Computed values

1. SrEu3Mg4Bi8 [No. 38]: MACE-MPA-0 (machine-learned potential) unit cell volume (Z = 2) 1009 Å³
2. PbZn6Te7 [No. 160]: r2SCAN meta-GGA unit-cell volume (hexagonal axes) 1288 Å³, number of formula units Z 3